{"formula": "Cs2TlIn3F12", "sg": "R-3m", "xc": "r²SCAN shifted to the HSE06 gap", "ordinary refractive index at 589 nm": 1.53, "index of refraction for c-polarized light (589 nm)": 1.56}
{"formula": "zirconium silicon sulfide (ZrSiS)", "sg": "P4/nmm, tetragonal", "xc": "r2SCAN", "modulus of rigidity [GPa]": 93, "Young modulus [GPa]": 226}
{"formula": "MgAlB4", "sg": "P6/mmm", "xc": "r2SCAN", "remark": "metallic, and in good metals electrons carry most of the heat", "electronic thermal conductivity from the Wiedemann–Franz law at 300 K [W m⁻¹ K⁻¹]": 200, "ratio of bulk to shear moduli (K/G)": 1.25, "longitudinal speed of sound [km s⁻¹]": 11.2, "transverse wave speed c_T [km s⁻¹]": 6.96, "mean sound velocity v_m [km s⁻¹]": 7.68, "characteristic Debye temperature Θ [K]": 1103, "minimum lattice thermal conductivity [W m⁻¹ K⁻¹]": 3.3}
{"formula": "CrWO3", "sg": "P21/c", "xc": "r²SCAN+U", "remark": "without LO-TO splitting", "top zone-centre optical mode [cm-1]": 654}
{"formula": "La2NBr2F", "sg": "Ibam", "case": "F vacancy", "xc": "r²SCAN with HSE06 band edges", "number of singly occupied orbitals in the +1 charge state": 0.00, "number of singly occupied orbitals in the 0 charge state": 1, "number of singly occupied orbitals in the -1 charge state": 0.00}
{"formula": "TiFeRhAl", "sg": "F-43m, cubic", "xc": "r²SCAN shifted to the HSE06 gap", "α at 589 nm (direct transitions only) [per μm]": 48, "ideal solar conversion efficiency of a 0.5 micron thick PV cell without phonon-assisted absorption [%]": 32.9}
{"formula": "BaNiTeO6", "sg": "P312, trigonal", "xc": "r²SCAN and r²SCAN+U", "remark": "signs depend on the cell's orientation", "Pockels tensor component r41 (electronic part) [pm/V]": 0.00, "Pockels tensor component r22 (electronic part) [pm/V]": -1.76}
{"formula": "C7H7CuNO6", "sg": "C2/c", "xc": "r²SCAN+rVV10", "E_hull [meV per atom]": 157, "cohesive energy (E_coh) [eV atom⁻¹]": 4.99, "ρ_calc [g/cm^3]": 2.24}
{"formula": "Mg2Ag2Au", "sg": "C2/m, monoclinic", "xc": "r2SCAN", "calculated band-gap energy (incl. SOC) [eV]": 0.00}
{"formula": "Au2SCl2", "sg": "P-1, triclinic", "xc": "r²SCAN+rVV10", "band gap pressure coefficient [meV/GPa]": -6.7, "calculated volumetric deformation potential of the energy gap [eV]": 0.19, "calculated derivative of the smallest direct gap with respect to ln V [eV]": 0.74, "hydrostatic bulk modulus [GPa]": 28.4}
{"formula": "SnBiAsS", "sg": "Pmm2", "xc": "r²SCAN+rVV10", "per-atom electron population of the occupied As(4s) states": 1.7, "mean energy of the filled arsenic 4s states measured from the Fermi level [eV]": -11.09, "per-atom electron population of the occupied As(4p) states": 3.6, "mean energy of the filled arsenic 4p states measured from the Fermi level [eV]": -3.40, "per-atom electron population of the occupied S(3p) states": 4.6, "mean energy of the filled sulfur 3p states measured from the Fermi level [eV]": -3.98}
{"formula": "InSbSeTe2", "sg": "C2/m", "xc": "r²SCAN+D3(BJ)", "softest optical mode frequency at q = 0 (negative if unstable) [cm-1]": 39.66}
{"formula": "ScHfCu4", "sg": "P4/mmm, tetragonal", "xc": "r2SCAN", "Im ε_inter at ħω = 3 eV": 12, "Im ε_inter at ħω = 5 eV": 12}
{"formula": "Ga2Al2As2O9", "sg": "Pbam, orthorhombic", "case": "mobile electrons", "xc": "HSE06 + SOC", "S at carrier concentration 1e+18 cm⁻³ and T = 600 K [μV/K]": -559, "S at carrier concentration 1e+19 cm⁻³ and T = 600 K [μV/K]": -362, "S at carrier concentration 1e+20 cm⁻³ and T = 600 K [μV/K]": -176, "S at carrier concentration 1e+21 cm⁻³ and T = 600 K [μV/K]": -49}
{"formula": "lanthanum zirconium oxide (La2Zr2O7)", "sg": "Fd-3m, cubic", "case": "lanthanum on the zirconium site (LaZr)", "xc": "DD-RSH-CAM", "E(3+/2+) - E_VBM [eV]": 1.07, "E_CBM - E(3+/2+) [eV]": 5.66, "E(-/2-) - E_VBM [eV]": 5.80, "E_CBM - E(-/2-) [eV]": 0.93}
{"formula": "Mn2CoIr", "sg": "I-4m2", "xc": "r²SCAN + SOC", "orbital moment per Co atom (M ∥ c) [Bohr magnetons]": 0.087, "cobalt orbital moment m_orb for S ∥ a [Bohr magnetons]": 0.072}
{"formula": "hexagonal BN(0001)/cubic SiC2N4(111) interface", "xc": "r²SCAN+rVV10", "smallest cross-interface atomic separation [Å]": 1.55}
{"formula": "LiNbO3-type FeScO3", "sg": "R3c, rhombohedral", "xc": "r²SCAN+U", "basal-plane hole effective mass [m0]": 8.4, "effective mass of holes in the c direction [m0]": 3.0}
{"formula": "BaSr3Zr4O12", "sg": "Pm, monoclinic", "xc": "r2SCAN", "phonon free energy F_ph(50 K) [meV per atom]": 55, "phonon free energy F_ph(100 K) [meV per atom]": 52, "phonon free energy F_ph(200 K) [meV per atom]": 41, "phonon free energy F_ph(298 K) [meV per atom]": 20, "phonon free energy F_ph(600 K) [meV per atom]": -81, "phonon free energy F_ph(1000 K) [meV per atom]": -271}
{"formula": "C8H7BrO2", "sg": "P21, monoclinic", "xc": "HSE06", "calculated E_gap [eV]": 3.76}
{"formula": "ZrBi on ZnO(000-1)", "xc": "r2SCAN", "areal energy density of the interface [J/m²]": -2.94}
{"formula": "Li8AmO6", "sg": "R-3, rhombohedral", "xc": "r2SCAN", "site-projected magnetic moment of Am [Bohr magnetons]": 4.62, "site-projected magnetic moment of O [Bohr magnetons]": -0.03}
{"formula": "Ni5PdSe8", "sg": "F-43m, cubic", "xc": "r2SCAN", "magnetisation μ_0M [T]": 0.043, "degree of spin polarisation at the Fermi energy [%]": 44}
{"formula": "ZrSiS–1L MoS2 interface", "xc": "r²SCAN+rVV10", "unrelaxed work of separation W_sep [J/m²]": 0.297, "interlayer distance [Å]": 3.295, "work function Φ of the contact [eV]": 4.841, "vacuum level (VL) shift due to the added sheet [eV]": 0.117}